Computed values

1. Zr2FePtBi2 (space group I-42d): r2SCAN meta-GGA bulk over shear modulus 2.32, longitudinal sound speed 4.32 km/s, transverse sound speed 2.26 km/s, mean sound speed 2.53 km/s, Debye temperature 271 K, minimum lattice thermal conductivity 0.64 W/(m K)
2. BaCa2Pt9 (space group R-3m): r2SCAN meta-GGA permittivity at 633 nm (ε1) -7.0, permittivity at 633 nm (ε2) 27
3. TiTaVO6 (space group P42nm): r2SCAN+U electron mass (in the ab plane) 6.8 m_e, electron mass (along c) 4.1 m_e
4. BaMg2In3 (space group P63/mmc): r2SCAN meta-GGA mean Bader basin volume (Ba) 31.4 Å³, mean Bader basin volume (Mg) 10.8 Å³, mean Bader basin volume (In) 40.8 Å³
5. TiTeSe4 (space group Imma), valence-band holes: HSE06 + SOC highest power factor over relaxation time (with a coefficient of at least 100 microvolt per K, 300 K) 1.5 ×10¹⁰ W/(m K² s), highest power factor over relaxation time (with a coefficient of at least 100 microvolt per K, 600 K) 14 ×10¹⁰ W/(m K² s)
6. ordered In0.25Al0.5Ga0.25As0.25Sb0.75 (space group Pm): r2SCAN+D3(BJ) hole mass (harmonic mean over directions) 0.138 m_e, energy of mixing from InAl3AsSb3 and InGa3AsSb3 in the Pm structure -9.562 meV/atom
7. MgB4O7 (space group P6122), (0001) slab: r2SCAN meta-GGA surface energy 0.51 J/m2
8. TaNb5 (space group F-43m): DFT (PBEsol) density of states within about 0.4 eV of the Fermi level 0.966 states/eV per atom, energy of mixing from Nb and Ta in the Fd-3m structure -17.93 meV/atom
9. glassy GeSbSe (atomic ratio Ge:Sb:Se = 18:9:73): r2SCAN+D3 (remark: a learned potential made the glass) formation energy -0.131 eV/atom
10. Hf3Pt2Au (space group P4/mmm): HSE06 hybrid DFT (remark: without LO-TO splitting) top optical phonon 144 cm-1
11. CuIn2PSe2 (space group I-4m2), at 4 GPa: WC (remark: without LO-TO splitting) top optical phonon 334 cm-1
12. Sr2CaS3 (space group P-3m1): r2SCAN+rVV10 rms displacement along one axis at 298 K (Sr) 0.088 Å, rms displacement along one axis at 298 K (Ca) 0.092 Å, rms displacement along one axis at 298 K (S) 0.090 Å
13. Cu2HgSnTe2Se2 (space group C2), Dy substituting for Hg (Dy_{Hg}): r2SCAN+rVV10 with HSE06 band edges (remark: 4f levels left out) transition level above valence band (+1/0) 0.37 eV, transition level below conduction band (+1/0) 0.00 eV
14. rhombohedral KTbS2(10-14) deposited on cubic ZnGa2O4(100): r2SCAN+rVV10 shortest distance across 2.15 Å
15. Rb2Ag2HfTe4 (space group C222): r2SCAN+rVV10 quadrupole coupling size (Hf) 122 MHz, highest NQR line (Hf) 26.1 MHz, field gradient Vzz (Te) 15.2 ×10²¹ V/m², field gradient's asymmetry (Te) 0.78
16. Ruddlesden-Popper Rb3Cd2Cl7: r2SCAN+rVV10 (remark: doubtful) hole mass (harmonic mean over directions) 1.934 m_e